Formula & Space group & Method & Result \\
\hline
Y$_{2}$Au$_{2}$Zn & Immm & r2SCAN & cell volume V 221.8 Å³; number of formula units Z 2; volume per atom 22.18 Å³ \\
AlBAs$_{2}$ & R3m & PBEsol & unit-cell volume (hexagonal axes) 218.1 Å³; number of formula units Z 3; volume per atom 18.18 Å³ \\
LaHS$_{2}$ & P2$_{1}$/m & HISS & volume of the conventional unit cell 178.4 Å³; number of atoms in the cell 8; volume per atom 22.30 Å³ \\
Sc$_{3}$AlC & Cmmm & HSE06 & cell volume V 367.2 Å³; number of formula units Z 4 \\